DFT results

monoclinic Au₂Ga₅ (space group C2/c)
functional: DFT-PBEsol
remark: without LO-TO splitting
highest zone-center phonon frequency: 265 cm-1

orthorhombic La₂C₂As (space group Cmmm)
functional: DFT-r2SCAN
net magnetic moment: 0.0 μB/atom

GaC5NH5I3 (space group P-1)
functional: r²SCAN+rVV10
mean Bader basin volume (N): 13.5 Å³
mean Bader basin volume (H): 6.5 Å³
mean Bader basin volume (Ga): 13.9 Å³
mean Bader basin volume (C): 11.0 Å³
mean Bader basin volume (I): 52.5 Å³

orthorhombic NbWCu₂Rh₂ (space group Imm2)
functional: DFT-HSE06
density of states within about 0.2 eV of the Fermi level: 0.739 states/eV per atom

orthorhombic Pu₃Co (space group Cmcm)
functional: DFT-r2SCAN
elastic constant (C11): 81.1 GPa
elastic constant (C12): 27.8 GPa
elastic constant (C13): 31.5 GPa
elastic constant (C22): 66.7 GPa
elastic constant (C23): 34.1 GPa
elastic constant (C33): 76.4 GPa

monoclinic Co₂Ge₃O₈ (space group C2/m), antimony on the germanium site (SbGe) (site 2 of 2), 1-in-6 replacement
functional: r²SCAN+rVV10
net spin moment of the cell: 11.09 μB
largest spin moment on one atom: 2.500 μB

orthorhombic In₄NAs₃ (space group Amm2)
functional: HSEsol
lowest optical phonon at the zone centre (negative if imaginary): 38.22 cm⁻¹

triclinic CrSbO₂F₆ (space group P1̄)
functional: r²SCAN+U+rVV10 shifted to the HSE06 gap
refractive index at 589 nm (at 33° from c): 1.76
refractive index at 589 nm (at 47° from b): 1.82
refractive index at 589 nm (at 45° from b): 1.89

tetragonal Sc₂Ni₂Au (space group P4/mbm)
functional: DFT-r2SCAN
elastic constant (C11): 176 GPa
elastic constant (C12): 115 GPa
elastic constant (C13): 98.2 GPa
elastic constant (C33): 145 GPa
elastic constant (C44): 49.6 GPa
elastic constant (C66): 46.4 GPa

tetragonal La₂TiIr₃Si₄ (space group P4̄m2)
functional: DFT-r2SCAN
volume: 18 Å³/atom

tetragonal MgZr₃Ru₂ (space group P4/mmm)
functional: DFT-r2SCAN
bulk modulus: 125 GPa

trigonal CsMnBiCl₆ (space group P312), (112̄0) face, film thickness 6.8 Å
functional: DFT-r2SCAN
surface electron affinity: 3.1 eV

hexagonal BaAuO₂ (space group P6₃/mmc)
functional: DFT-PBEsol
formation energy: -1.4 eV/atom

cubic Na₃SbTe₃ (space group P2₁3)
functional: r²SCAN+SOC
r2SCAN gap with the coupling: 1.58 eV

ZrMo2O8 (space group C2/c)
functional: DFT-PBEsol
lowest optical phonon at the zone centre (negative if imaginary): 63.80 cm⁻¹
mean electronic relative permittivity: 4.961
long-wavelength refractive index (mean over directions): 2.227

triclinic C₄H₁₀Se (space group P1)
functional: DFT-r2SCAN
hole mass (harmonic mean over directions): 3.871 m_e

orthorhombic Sc₅SbAs₂ (space group Pnma)
functional: r²SCAN+rVV10
shear modulus: 45 GPa
Young's modulus: 114 GPa

Na3NdAc2Te6 (space group C2/m)
functional: r²SCAN+rVV10 shifted to the HSE06 gap
refractive index at long wavelengths: 2.53
electronic permittivity: 6.41
refractive index at 589 nm: 2.83
birefringence at long wavelengths: 0.117
birefringence at 589 nm: 0.184
onset of direct absorption at 1 per μm: 2.76 eV

tetragonal TlAs₄F₁₃ (space group I4̄)
functional: DFT-r2SCAN
volume: 16 Å³/atom

orthorhombic Y₂ScAg (space group Imm2)
functional: DFT-r2SCAN
electrons per atom (filled shells, Y 4d): 2.2
band centre from the Fermi level (filled shells, Y 4d): -1.12 eV
electrons per atom (filled shells, Sc 3d): 1.8
band centre from the Fermi level (filled shells, Sc 3d): -0.86 eV
electrons per atom (filled shells, Ag 4d): 9.7

amorphous B60N40 at 2.518 g/cm³
functional: r²SCAN+rVV10
remark: a learned potential made the glass
Cahill-Pohl minimum thermal conductivity at 300 K: 1.8 W/(m K)
Cahill-Pohl minimum thermal conductivity at high temperature: 3.6 W/(m K)
longitudinal speed of sound: 12.0 km/s
transverse speed of sound: 6.97 km/s

monoclinic Ti₂Ir₂BiAs (space group Pm), nitrogen on the arsenic site (NAs), at (0.99, 0, 0.51) on Wyckoff site 1a, growth optimized to form this defect
functional: r²SCAN with HSE06 band edges
remark: further charges may be stable
formation energy with Fermi level at valence band top (charge -1): 6.79 eV
formation energy with Fermi level at valence band top (charge -2): 7.12 eV
formation energy with Fermi level at valence band top (charge -3): 7.89 eV
formation energy with Fermi level at valence band top (charge -4): 9.19 eV

NaInW2O8 (space group P2/c)
functional: DFT-r2SCAN
mean electron effective mass: 5.90 m_e

tetragonal Pt₅GaP (space group P4/mmm)
functional: r²SCAN+SOC
remark: The undoped crystal's own electrons and holes change the coefficient by 10 μV/K or more up to 10²⁰ per cm³ at 300 K, up to 10²¹ at 600 K and up to 10²¹ at 900 K, and the second set's often at heavier doping and lower temperature too. Those values, of which some even have their sign reversed, hang on the overlap, and on giving electrons and holes the same relaxation time. r2SCAN can close a real gap. HSE06 gives these bands no gap
undoped Seebeck coefficient (a, 300 K): 5 μV/K
undoped Seebeck coefficient (a, 600 K): 7 μV/K
undoped Seebeck coefficient (a, 900 K): 6 μV/K
undoped Seebeck coefficient (c, 300 K): -5 μV/K
undoped Seebeck coefficient (c, 600 K): -10 μV/K
undoped Seebeck coefficient (c, 900 K): -16 μV/K

trigonal Pa(SO₄)₂I (space group P3̄m1)
functional: DFT-r2SCAN
volume: 17 Å³/atom

orthorhombic ordered YIn₀.₅Ga₁.₅ (space group Fmmm)
functional: DFT-r2SCAN
electrons per atom (filled shells, Y 4d): 2.0
band centre from the Fermi level (filled shells, Y 4d): -1.94 eV
electrons per atom (filled shells, In 5s): 0.9
band centre from the Fermi level (filled shells, In 5s): -6.69 eV
electrons per atom (filled shells, In 5p): 2.3
band centre from the Fermi level (filled shells, In 5p): -2.80 eV

W2Fe3Co (space group P63/mmc)
functional: DFT-r2SCAN
quadrupole coupling size (Co): 51.9 MHz
highest NQR line (Co): 11.1 MHz

orthorhombic ErAgSe₂ (space group P2₁2₁2₁)
functional: DFT-r2SCAN
elastic constant (C11): 83.1 GPa
elastic constant (C12): 39.4 GPa
elastic constant (C13): 45.5 GPa
elastic constant (C22): 84.7 GPa
elastic constant (C23): 49.6 GPa
elastic constant (C33): 102 GPa

HfNb5 (space group Cmmm)
functional: DFT-r2SCAN
calculated band gap: 0.0 eV

TiCoRuZn (space group P4mm), 99Ru Mössbauer spectrum
functional: DFT-r2SCAN
isomer shift against Ru metal (Ru): -0.20 mm/s
quadrupole coupling (Ru): -0.06 mm/s
field gradient Vzz (Ru): -0.71 ×10²¹ V/m²
field gradient's asymmetry (Ru): 0.00

amorphous GeTeSe (atomic ratio Ge:Te:Se = 24:44:32)
functional: r²SCAN+rVV10
remark: a learned potential made the glass
harmonic heat capacity (100 K): 0.188 J/(g K)
harmonic heat capacity (150 K): 0.217 J/(g K)
harmonic heat capacity (200 K): 0.231 J/(g K)
harmonic heat capacity (250 K): 0.238 J/(g K)
harmonic heat capacity (300 K): 0.242 J/(g K)
harmonic heat capacity (400 K): 0.246 J/(g K)

tetragonal ordered Fe₃Ga₀.₅Al₀.₅ (space group P4/mmm), (0 0 1) face, terminated by 2 Fe, with FeAl beneath
functional: DFT-r2SCAN
work function: 4.6 eV